DFT results

- antifluorite K2Se: GW (G0W0 from PBEsol) calculated direct gap E_g,dir 3.859 eV